- RbHf2Ta5Bi (No. 129): a learned potential, on a structure that the potential relaxed and DFT didn't equilibrium volume V0 from ML force field relaxation only (no DFT relaxation) 26.52 Å³/atom, energy of formation ΔEf from a machine-learned interatomic potential at the geometry optimized with that potential rather than DFT -0.071 eV per atom, ΔE_MLIP vs. competing phases (MLIP-relaxed, not DFT-relaxed) 49 meV/atom
- Y2Sc4SiS5 (No. 164): a learned potential, on a structure that the potential relaxed and DFT didn't equilibrium volume V0 from ML force field relaxation only (no DFT relaxation) 18.99 Å³/atom, energy of formation ΔEf from a machine-learned interatomic potential at the geometry optimized with that potential rather than DFT -1.878 eV per atom, ΔE_MLIP vs. competing phases (MLIP-relaxed, not DFT-relaxed) 79 meV/atom